DFT results

When CuAl (P4/nmm, #129) is calculated with rev-vdW-DF2, the unit cell volume is 54.52 Å³ and the number of atoms in the cell is 4.
When ZnTiHf<sub>4</sub> (P4/mmm, #123) is calculated with r2SCAN, the cell volume (6 atoms) is 121.9 Å³.
When AlTiC<sub>2</sub> (P4/mmm, #123) is calculated with PBEsol, the unit cell volume is 39.30 Å³ and the number of atoms in the cell is 4.
When Cs2TlSbI6 (Fm-3m) is calculated with r²SCAN+rVV10, the unit cell volume (Z = 4) is 1919 Å³.
We ran r2SCAN on SnHg<sub>3</sub>F<sub>6</sub> (Pa-3, #205) and found that its unit-cell volume (Z = 4) is 793.6 Å³ and its volume per atom is 19.84 Å³.
When BaZn3Si (I4mm) is calculated with PET-MAD-S 1.6 (machine-learned potential), the volume of the conventional unit cell is 207.9 Å³ and the number of formula units Z is 2.
When ordered CsI<sub>0.2</sub>Br<sub>0.8</sub> (C2/m, #12) is calculated with rev-vdW-DF2, the unit-cell volume (20 atoms) is 813.0 Å³ and the volume per atom is 40.65 Å³.
We ran HSE06 on GdFeO3-type RhBiO<sub>3</sub> and found that its unit cell volume is 251.2 Å³ and its number of atoms in the cell is 20.
When Ta5Pt3Si8 (Pm) is calculated with PBEsol, the unit cell volume is 238.5 Å³ and the number of formula units Z is 1.
We ran PBEsol on AlAuTa<sub>2</sub> (I4/mmm, #139) and found that its cell volume is 132.0 Å³, its number of atoms in the cell is 8 and its volume per atom is 16.50 Å³.
We ran SevenNet-l3i5 (machine-learned potential) on Th2NAsO (P2/m) and found that its conventional cell volume (Z = 2) is 200.3 Å³.
When TiSnPb<sub>2</sub>O<sub>6</sub> (P4/mmm, #123) is calculated with PBEsol, the unit cell volume (10 atoms) is 127.9 Å³.
When Sr2RhAl2 (R-3m) is calculated with r2SCAN, the cell volume V (hexagonal axes, Z = 3) is 455.4 Å³.
When O7 Re1 Sb1 Zn1 (P-3, trigonal) is calculated with r²SCAN+rVV10, the unit cell volume (20 atoms) is 268.8 Å³.
We ran rev-vdW-DF2 on Bi<sub>2</sub>CaO<sub>4</sub> (R-3m, #166) and found that its volume of the conventional unit cell (hexagonal axes, Z = 3) is 391.0 Å³.
We ran r2SCAN on GaTlK<sub>2</sub>F<sub>6</sub> (R-3, #148) and found that its unit cell volume (hexagonal axes, Z = 3) is 515.1 Å³.
When BaAg2 (P6/mmm) is calculated with PET-OMAD-S (machine-learned potential), the volume of the conventional unit cell (Z = 1) is 85.24 Å³ and the volume per atom is 28.41 Å³.
We ran PBE on Ni<sub>4</sub>TaTi (F-43m, #216) and found that its cell volume V is 306.3 Å³ and its number of atoms in the cell is 24.
We ran MS0 on 2H delafossite CuGaO<sub>2</sub> and found that its cell volume V (Z = 2) is 87.81 Å³.
We ran PBE on ZrAl<sub>2</sub>CaO<sub>6</sub> (R32, #155) and found that its unit-cell volume (hexagonal axes) is 304.8 Å³ and its number of formula units Z is 3.
We ran r2SCAN on VGe2Sb (R3m) and found that its volume of the unit cell (hexagonal axes, Z = 3) is 239.5 Å³ and its volume per atom is 19.96 Å³.
When Al3B2P3As2 (R3m) is calculated with MACE-MPA-0 (machine-learned potential), the unit cell volume (hexagonal axes) is 541.7 Å³, the number of atoms in the cell is 30 and the volume per atom is 18.06 Å³.
We ran vdW-DF-cx on Cd<sub>2</sub>KGe<sub>2</sub>As<sub>3</sub> (R-3m, #166) and found that its volume of the conventional unit cell (hexagonal axes, Z = 3) is 622.5 Å³.
When Al<sub>2</sub>Ga<sub>2</sub>GeO<sub>8</sub> (C2/m, #12) is calculated with MACE-MPA-0 (machine-learned potential), the unit cell volume is 282.8 Å³ and the number of atoms in the cell is 26.